First-principles data

With r²SCAN, we obtain for K3Sr(BO3)2 [P-3m1] a net magnetic moment per formula unit of 1.00 μB.
Calculations on Zr7Nb(P2O7)8 [P-1] with PBE0 (remark: the magnetic order is undecided) yield a net magnetic moment of 1.00 μB/formula unit.
Calculations on rhombohedral Ni3 W1 [No. 166] with r²SCAN (remark: another spin order may be lower) yield a magnetic moment of 1.96 μB/formula unit.
Calculations on rhombohedral Hf1 Te1 [No. 166] with r2SCAN+rVV10 yield a net moment of 0.00 μB per formula unit.
With r2SCAN+SOC, we obtain for cubic Ba2 Dy1 S6 Sb1 [No. 225] (remark: another spin order may be lower) a magnetic moment of 4.96 μB per formula unit.
With r2SCAN+rVV10, we obtain for MgP4 [P21/c] a magnetic moment of 0.00 μB/formula unit.
Calculations on tetragonal Heusler Rh2CoSb with r²SCAN yield a net magnetic moment per formula unit of 2.29 μB.
With HSE06, we obtain for rhombohedral cobalt titanium trioxide [No. 148] a magnetic moment of 0.00 μB per formula unit.